Calculated properties

Calculations on orthorhombic Zr₃Ir₅ (Cmmm) with r²SCAN yield an average partial charge on zirconium by Bader partitioning of 1.79 e and an average partial charge on iridium by Bader partitioning of -1.07 e.